First-principles data

formula; symmetry; case; functional; remark; result
La2ZrTe5; No. 62; -; r²SCAN+rVV10; -; "E_above_hull 0.0 meV per atom; atomization energy per atom 4.95 eV per atom; density 6.79 g/cm^3; formation energy with SOC -1.574 eV per atom"
CaLa9Cr5Ti5O30; P1; -; r²SCAN+U shifted to the HSE06 gap; -; "refractive index extrapolated to infinite wavelength 2.31; high-frequency dielectric constant ε∞ 5.35; n at 589 nm 2.24; optical anisotropy Δn in the long-wavelength limit 0.030; birefringence Δn at 589 nm 0.811; optical absorption edge at 1 μm⁻¹ (direct transitions only) 1.78 eV"
Ba2Sr2Sb2S; No. 139; -; r²SCAN+rVV10; -; "elastic shear modulus 21.4 GPa; Young's modulus 53.6 GPa; Poisson's ratio 0.25; density 4.45 g/cm^3; bulk modulus −V(∂P/∂V) 35.7 GPa; elastic anisotropy index Aᵁ 1.2"
HfTi2O5; No. 15; -; r²SCAN+U; -; "density 6.23 g/cm^3; energy relative to competing phases 41 meV per atom"
Pb3S2Se; No. 15; -; WC; doubtful: the gap is so narrow that the bands may be crossed or inverted; computed energy gap 0.12 eV
Be2PN3; No. 36; -; r2SCAN; -; "√⟨u_a²⟩ of Be at 298 K 0.065 Å; r.m.s. amplitude of vibration of beryllium parallel to the b axis at 298 K 0.064 Å; rms thermal displacement of Be atoms parallel to c at 298 K 0.065 Å; √⟨u_a²⟩ of P at 298 K 0.045 Å; r.m.s. amplitude of vibration of phosphorus parallel to the b axis at 298 K 0.045 Å; rms thermal displacement of P atoms parallel to c at 298 K 0.044 Å"
Ru3Ir7; C2/m; 99Ru Mössbauer spectrum; r2SCAN; -; average isomer shift relative to Ru metal -0.17 mm/s
SrCaP2; P-62m; at 600 K; r²SCAN+rVV10; -; "grain-interior phonon thermal conductivity parallel to a at 100 nm grain size 2.0 W/(m·K); κL along b in a single 100 nm grain 2.0 W/(m·K); phonon thermal conductivity in the c direction inside one 100 nm grain 2.1 W/(m·K)"
L21 TiNi2Sn; -; -; HSE03; -; average DOS within approximately ±0.4 eV of the Fermi level 0.432 states/eV per atom
manganese tetrathiomolybdate; No. 35; -; r²SCAN+rVV10; -; "E_above_hull 188 meV per atom; atomization energy per atom 4.34 eV per atom; density 4.36 g/cm^3"
kiddcreekite (Cu6SnWS8); -; -; r2SCAN; -; "Frohlich constant for electrons 0.160; electron-polaron binding energy Eb 5.3 meV; electron polaron effective mass 0.22 m0; αh 0.374; hole polaron stabilization energy 12 meV; mean polar LO phonon energy 33 meV"
LaSnSb; No. 63; -; r²SCAN+rVV10; -; "CIELAB lightness 81; CIE a* -2; CIELAB b* 6; chroma (C*ab) 6"
SrAu2Sb; No. 63; -; r2SCAN; -; "unscreened plasma frequency 3.84 eV; Fermi velocity vF (rms) 5.58 ×10⁵ m/s; interconnect figure of merit ρλ 19.7 ×10⁻¹⁶ Ω m²; lowest free-carrier plasma energy 3.12 eV; maximum Drude plasma frequency 4.16 eV; best-axis ρλ 16.3 ×10⁻¹⁶ Ω m²"
La2NiO4; Cmce; -; r²SCAN+U; -; "average Bader volume of La 18.2 Å³; average Bader volume of Ni 8.1 Å³; average Bader volume of O 12.8 Å³"
V2Te2O7F2; No. 2; absolute temperature 300 K; r²SCAN+U+rVV10; -; "v_median of heat carriers along the axis of smallest κ 1.4 km s⁻¹; median relaxation time of heat-carrying phonons along the lowest-κ direction 5.6 ps"
Sc2ZrSnC; No. 123; -; r2SCAN; -; "CIELAB lightness 72; CIE a* 3; CIELAB b* -1; chroma (C*ab) 3"
CdZnS2; P-4m2; holes; HSE06 + spin-orbit coupling; -; "Seebeck coefficient at 600 K and a carrier concentration of 1e+18 cm⁻³ 651 μV K⁻¹; Seebeck coefficient at 600 K and a carrier concentration of 1e+19 cm⁻³ 454 μV K⁻¹; Seebeck coefficient at 600 K and a carrier concentration of 1e+20 cm⁻³ 264 μV K⁻¹; Seebeck coefficient at 600 K and a carrier concentration of 1e+21 cm⁻³ 120 μV K⁻¹"
BaMg2Si2; P21/m; -; r2SCAN; -; "400–700 nm absorption cross section per volume of a sphere in water in the small-particle limit 9.2 μm²/μm³; 700–1350 nm absorption cross section per volume of a sphere in water in the small-particle limit 4.1 μm²/μm³"
Sn4Ge2S3Te3; No. 10; P = 6 GPa; r2SCAN; -; "maximum distance from S to its first-shell neighbors 3.062 Å; volume change -10.17 %"
YMgGe; No. 62; -; r2SCAN; -; "d ln M/d ln V -0.21; bulk modulus −V(∂P/∂V) 70.5 GPa"
VNiIr; No. 8; -; r2SCAN; -; "nearest-neighbour bond length d(V–Ir) 2.50 Å; nearest-neighbour bond length d(V–Ni) 2.52 Å; nearest-neighbour bond length d(Ni–Ir) 2.55 Å"
SrAuBi2; No. 63; -; r²SCAN+rVV10; -; "Re εr at 633 nm wavelength 2.3; imaginary part of the dielectric constant at a wavelength of 633 nm 19"
Pb2YSbO6; No. 15; -; r2SCAN; -; single-crystal elastic constant C46 11.6 GPa
TaRhGa; No. 187; -; r2SCAN; -; "unscreened Drude plasma energy 5.77 eV; smallest eigenvalue of the unscreened plasma frequency tensor 4.81 eV; lowest bulk plasmon energy 14.10 eV; solar absorptance at zero transmittance 45 %; daylight transmission at 10 nm thickness 17 %; width of the energy range where the principal components of Re ε differ in sign 0.00 eV"
zinc tungsten oxide; No. 2; -; r²SCAN+U; -; computed Eg (direct) 3.36 eV
Cs3Rb3ZnCoO5; No. 8; -; r²SCAN+U shifted to the HSE06 gap; -; "refractive index extrapolated to infinite wavelength 1.82; high-frequency dielectric constant ε∞ 3.33; n at 589 nm 1.89; optical anisotropy Δn in the long-wavelength limit 0.059; birefringence Δn at 589 nm 0.082; optical absorption edge at 1 μm⁻¹ (direct transitions only) 2.97 eV"
Ba4CuAuSb2; P4/mmm; -; PBEsol; -; frequency of the lowest Γ-point optical mode (negative values denote imaginary frequencies) 34.24 cm-1
BaCaAu2As2; No. 164; -; HSE06; -; computed occupied-unoccupied gap 0.000 eV
Cs2ZnI4; Pnma; -; r²SCAN+rVV10; -; "nearest-neighbour bond length d(Zn–I) 2.59 Å; nearest-neighbour bond length d(Cs–I) 3.77 Å"
Ga2Si2O7; No. 14; -; r2SCAN; -; ε∞ (r2SCAN) 3.05
Ni3MoO6; No. 2; -; r²SCAN+U; the magnetic order is undecided; "maximum atomic magnetic moment μ_max 1.69 μ_B; saturation magnetization 0.00 T; ferromagnetic stabilization energy relative to the lowest competing magnetic order -64 meV per magnetic atom"
K3As; P63/mmc; -; HSE06 + spin-orbit coupling; -; "Seebeck coefficient S (undoped, DOS scattering, 600 K) -463 μV K⁻¹; Seebeck coefficient S (undoped, DOS scattering, 900 K) -278 μV K⁻¹"